Simulation summary

1. α-quartz SiO2 [P3221], Ga on Si's site next to N on O's site: PBE0 (remark: the host may rearrange around Ga_Si–N_O(+3); Ga_Si–N_O(+3) may not be converged) ε(3+/+) − Ev 1.36 eV
2. β-LiAsSe2, antisite Se on the As sublattice (Se_As): r²SCAN with HSE06 band edges ε(+/0) − Ev 0.54 eV, donor ionization energy (+/0) 0.74 eV, acceptor ionization energy (0/-) 0.61 eV, Ec − ε(0/-) 0.67 eV
3. 2H-molybdenum disulfide [P6_3/mmc, No. 194], Br dopant on a S site (Br_S): HSE06 hybrid DFT ε(+/0) − Ev 0.91 eV, donor ionization energy (+/0) 0.54 eV
4. alpha-alumina, Ge-Zn pair (Ge_Al–Zn_Al): HSE06 hybrid DFT (remark: some electrons of Ge_Al–Zn_Al(-4) may be the host's own; Ge_Al–Zn_Al(-4) may not be converged) ε(2-/4-) − Ev 8.07 eV, Ec − ε(2-/4-) 0.03 eV
5. orthorhombic Al5As3S3 [Pmm2, No. 25], antisite S on the As sublattice (S_As), site 1c at 0.5 0 0.26: r²SCAN with HSE06 band edges ε(+/0) − Ev 2.24 eV, donor ionization energy (+/0) 0.07 eV, acceptor ionization energy (0/-) 2.26 eV, Ec − ε(0/-) 0.05 eV
6. bixbyite yttrium oxide, Sr dopant on an Y site (Sr_Y), site 8a at 0 0 0: r²SCAN with HSE06 band edges (remark: further charges may be stable) acceptor ionization energy (0/-) 1.03 eV, Ec − ε(0/-) 4.62 eV
7. m-hafnium oxide, C dopant on a Hf site (C_Hf): DD-RSH-CAM ε(2-/4-) − Ev 5.70 eV, Ec − ε(2-/4-) 1.17 eV
8. tetragonal lead titanate [P4mm, No. 99], Ru interstitial (Ru_i): HSE06 hybrid DFT (remark: further charges may be stable) ε(4+/3+) − Ev 0.60 eV, Ec − ε(4+/3+) 2.52 eV, ε(3+/2+) − Ev 0.97 eV, Ec − ε(3+/2+) 2.15 eV, ε(2+/+) − Ev 1.39 eV, Ec − ε(2+/+) 1.73 eV
9. scheelite-type potassium pertechnetate [I4_1/a, No. 88], vanadium dopant on a Tc site: HSE06 hybrid DFT ε(+/0) − Ev 2.35 eV, donor ionization energy (+/0) 2.42 eV, acceptor ionization energy (0/-) 3.77 eV, Ec − ε(0/-) 1.00 eV, ε(-/2-) − Ev 4.31 eV, Ec − ε(-/2-) 0.46 eV
10. monoclinic CaAgSbTe3 [P2_1/m, No. 11], antisite Ag on the Ca sublattice (Ag_Ca): r²SCAN+rVV10 with HSE06 band edges acceptor ionization energy (0/-) 0.00 eV, Ec − ε(0/-) 1.21 eV
11. monoclinic ordered Sr0.75Ca0.25HfO3 [Pm, No. 6], Eu dopant on a Ca site (Eu_Ca): r²SCAN with HSE06 band edges (remark: Its formation energy is below zero at every Fermi level, so either the crystal takes up this defect in bulk, or a competing phase that would limit it isn't listed) ε(+/0) − Ev 3.05 eV, donor ionization energy (+/0) 2.86 eV
12. monoclinic strontium bismuth scandium oxide Sr2BiScO6 [P2_1/c, No. 14], Mg dopant on a Sc site (Mg_Sc): r²SCAN with HSE06 band edges (remark: further charges may be stable) acceptor ionization energy (0/-) 0.86 eV, Ec − ε(0/-) 2.85 eV
13. orthorhombic ordered In0.5Ga0.5N [Pmc2_1, No. 26], Ga vacancy defect (Vac_Ga): r²SCAN with HSE06 band edges ε(3+/2+) − Ev 0.29 eV, Ec − ε(3+/2+) 1.29 eV, ε(2+/+) − Ev 0.68 eV, Ec − ε(2+/+) 0.91 eV, ε(+/0) − Ev 1.57 eV, donor ionization energy (+/0) 0.01 eV
14. monoclinic ordered WSe0.5S1.5 [Pm, No. 6], N dopant on a Se site (N_Se): r²SCAN+rVV10 with HSE06 band edges acceptor ionization energy (0/-) 0.09 eV, Ec − ε(0/-) 1.44 eV
15. monoclinic magnesium tin selenide Mg4SnSe6 [Cc, No. 9], Se vacancy defect (Vac_Se), site 4a at 0.12 0.27 0.29: HSE06 hybrid DFT (remark: further charges may be stable) ε(2+/0) − Ev 0.72 eV, Ec − ε(2+/0) 1.96 eV
16. orthorhombic barium bismuth oxide Ba2Bi2O7 [Imma, No. 74], K dopant on a Ba site (K_Ba), site 4c at 0.25 0.25 0.25: r²SCAN with HSE06 band edges (remark: further charges may be stable) ε(+/-) − Ev 0.58 eV, Ec − ε(+/-) 0.85 eV